Simulation summary

formula & symmetry & theory & result \\
\hline
CuMn$_{2}$O$_{6}$ & P-31m & r2SCAN & cell volume 83.34 Å³; number of formula units Z 1 \\
O$_{6}$PbSSr & P312 & r2SCAN+rVV10 & conventional cell volume 119.4 Å³; number of formula units Z 1 \\
Mn6FeCo & P4/mmm & r2SCAN & conventional cell volume (8 atoms) 101.9 Å³ \\
Ba2SrV6O18 & C222 & PBE+U & unit cell volume 873.2 Å³; number of atoms in the cell 54 \\
Ba$_{2}$CuGe$_{3}$ & Fmmm & r2SCAN & volume of the unit cell (Z = 8) 1281 Å³; volume per atom 26.69 Å³ \\
BiFS & P6$_{3}$mc & r2SCAN+D3(BJ) & cell volume V 127.8 Å³; number of formula units Z 2; volume per atom 21.30 Å³ \\
rock-salt barium oxide & Fm-3m & HSE06 & cell volume (Z = 4) 169.3 Å³ \\
AlAs$_{2}$Ga & R3m & revTPSS & cell volume V (hexagonal axes) 549.3 Å³; number of formula units Z 6 \\
Ba$_{4}$In$_{6}$O$_{13}$ & Iba2 & r2SCANh & cell volume 1441 Å³; number of formula units Z 4 \\
HSnZr$_{3}$ & Pm-3m & MACE-MPA-0 (machine-learned potential) & cell volume 89.26 Å³; number of atoms in the cell 5; volume per atom 17.85 Å³ \\
AlW & Cmmm & LDA & unit-cell volume (Z = 2) 59.35 Å³ \\
C$_{8}$H$_{5}$N$_{4}$NaO$_{4}$ & P-1 & r2SCAN+rVV10 & cell volume 491.0 Å³; number of atoms in the cell 44 \\
Bi$_{2}$Ge$_{2}$Se$_{2}$Te$_{3}$ & Cm & PBEsol & unit cell volume 529.3 Å³; number of atoms in the cell 18 \\
Ca$_{36}$N$_{11}$RhTe$_{18}$ & P321 & HSEsol & unit cell volume 1620 Å³; number of formula units Z 1 \\
PdSeTe & P3m1 & PBEsol & cell volume 63.87 Å³; number of formula units Z 1; volume per atom 21.29 Å³ \\
wurtzite gallium arsenide & P6$_{3}$mc & PBEsol & volume of the unit cell (4 atoms) 90.56 Å³ \\
ordered Cd$_{0.6}$Zn$_{0.4}$S$_{0.8}$Se$_{0.2}$ & R3m & HSE06 & unit-cell volume (hexagonal axes, 30 atoms) 715.4 Å³ \\
ordered SnS$_{0.5}$Se$_{0.5}$ & Pmm2 & PET-OMAD-S (machine-learned potential) & cell volume V (4 atoms) 100.7 Å³ \\
Al$_{11}$FeSr & C2/m & r2SCAN & cell volume 446.2 Å³; number of formula units Z 2 \\
Ba3Cu6Si2Ge & C2/m & SevenNet-l3i5 (machine-learned potential) & volume of the conventional unit cell (Z = 2) 526.2 Å³ \\
NbPbPt & P-62m & r2SCAN & volume of the conventional unit cell 171.7 Å³; number of atoms in the cell 9; volume per atom 19.08 Å³ \\
barium magnesium fluoride & Cmc2$_{1}$ & PBE0 & unit-cell volume (24 atoms) 354.2 Å³ \\
HfOs$_{4}$Sc$_{2}$Ta & R-3m & r2SCAN & conventional cell volume (hexagonal axes, 24 atoms) 393.1 Å³ \\
ordered PtSi$_{0.75}$Ge$_{0.25}$ & Pm & PBEsol & unit cell volume (8 atoms) 121.8 Å³ \\